Calculated properties

According to DFT-r2SCAN, CaO$_6$Rh$_2$ (P-31m) has an average spin moment m$_s$ per Rh site including the moments it induces of 1.79 μB. At the DFT-r2SCAN level, CuHgSe$_2$ (I-42d) shows a bulk modulus of 62 GPa. According to DFT-r2SCAN, N$_2$Sc$_3$Zn (P6$_3$/mmc) has a total magnetic moment per atom of 0.03 μB per atom. According to DFT-r2SCAN, SrV2As2 (I4/mmm) has a ρλ along the worst axis of 49.7 ×10⁻¹⁶ Ω m².